DFT results

With r2SCAN meta-GGA, we obtain for LaNi4Si4 in No. 87 a mean Bader effective charge QB of La of 1.52 e, a mean Bader effective charge QB of Ni of -0.75 e and a mean Bader effective charge QB of Si of 0.37 e. Calculations on HfSeTe in P3m1 with DFT-LDA yield a cell volume per atom of 25.4 A^3/atom.